Calculated properties

With revPBE, we obtain for hcp Ir in P63/mmc a unit cell volume of 29.41 Å³ and a number of atoms in the cell of 2.
With HSE, we obtain for LaIr3B2 in P6/mmm (remark: doubtful: it relaxed to a cell whose proportions differ from the given one's by over 8%) a unit cell volume of 81.85 Å³ and a number of atoms in the cell of 6.
Calculations on gallium phosphide in P6₃/mmc, no. 194 with PBE+D3(BJ) yield a unit cell volume (4 atoms) of 67.07 Å³.
Calculations on ringwoodite (magnesium orthosilicate) with GGA-PBEsol yield a unit cell volume (56 atoms) of 527.0 Å³ and a volume per atom of 9.410 Å³.